Within DFT (PBEsol), GaVO4 (space group C2/m, monoclinic) is found to have a conventional cell volume of 271.3 Å³ and a number of atoms in the cell of 24.

Ir2O3F (space group P-1, triclinic) was studied in DFT (r2SCAN), where its conventional cell volume equals 793.4 Å³ and its number of formula units Z equals 12.

Ba2Zn2GePb (space group Amm2, orthorhombic) was studied in SG4, where its conventional cell volume (12 atoms) equals 351.5 Å³.

Within PET-OMat-S (machine-learned potential), ScHfNi (space group Pnma, orthorhombic) is found to have a conventional cell volume of 224.0 Å³, a number of formula units Z of 4 and a volume per atom of 18.66 Å³.